DFT (PBEsol) gives K₂PbTa₂O₇ [I4/mmm, #139] a lowest optical-branch frequency at the BZ center (negative for an imaginary mode) of -67.72 cm-1, an average electronic part of the relative permittivity of 4.754, a polarization-averaged long-wavelength refractive index of 2.180 and a linear birefringence (e-ray index minus o-ray index) of -0.244.

SOGGA11 gives NaNbS₃ [R3̄, #148] a lowest optical-branch frequency at the BZ center (negative for an imaginary mode) of 68.25 cm-1, an average electronic part of the relative permittivity of 7.346 and a polarization-averaged long-wavelength refractive index of 2.710.

HSE06 hybrid DFT gives HCl [P6₃mc, #186] a lowest optical-branch frequency at the BZ center (negative for an imaginary mode) of -151.2 cm-1.

r2SCAN+D3(BJ) gives VClBr₃ [Pmn2₁, #31] (at p = 2 GPa) a lowest optical-branch frequency at the BZ center (negative for an imaginary mode) of -271.9 cm-1.

PET-MAD-S 1.6 (machine-learned potential) predicts that In4NAs3 [P3m1] has a lowest optical-branch frequency at the BZ center (negative for an imaginary mode) of 36.12 cm-1.

MACE-MPA-0 (machine-learned potential) gives Ti4Ta4SiGe3 [Amm2] (+2.4% biaxial strain in the (100) plane) a lowest optical-branch frequency at the BZ center (negative for an imaginary mode) of -51.29 cm-1.

PET-MAD-S 1.6 (machine-learned potential) gives YAgTe₂ [P3̄m1, #164] a lowest optical-branch frequency at the BZ center (negative for an imaginary mode) of 47.06 cm-1.

DFT (PBEsol) gives AlB₂N₃ [P4̄m2, #115] (biaxially strained by +1.5% in the (001) plane) a lowest optical-branch frequency at the BZ center (negative for an imaginary mode) of 197.6 cm-1, a κ_l,avg (300 K) of 114.7 W/m-K, a lattice thermal conductivity κ_⊥ (normal to c) at 300 K of 147.6 W/m-K, a c-axis phonon thermal conductivity κ_ph at T = 300 K of 48.88 W/m-K and an orientation-averaged phonon thermal conductivity at 300 K for isotopically pure material of 123.1 W/m-K.